Computed values

When BiSbTe3 (space group C2/m) is calculated with r²SCAN+rVV10, the total spin moment per formula unit is 0.00 μB.